Computed values

r²SCAN run on monoclinic yttrium zirconium nitride Y5ZrN6 [No. 12] finished: energy released on reaction with solid Cu = 0.00 eV per Cu atom, first-step copper uptake by weight of starting material = 0.0 %